Calculated properties

tetragonal BiGa₂Co₄Nb₄Sb [I4̄, No. 82] | HSEsol (remark: without LO-TO splitting) | highest zone-center phonon 304 cm-1
Cmcm Al2TiO5(010) on Pca21 HfO2(110) | r2SCAN+rVV10 with HSE06 band edges | valence offset (film less substrate) 0.17 eV | conduction offset (film less substrate) -1.15 eV
Mo2C on ZnO(10-10) | r2SCAN with HSE06 band edges (remark: this method failed its lab check) | electron barrier -0.05 eV | hole barrier 2.55 eV
ZrGeO4 [I41/amd] | WC (remark: doubtful: it includes the strain energy of another functional's geometry) | formation energy -2.6 eV/atom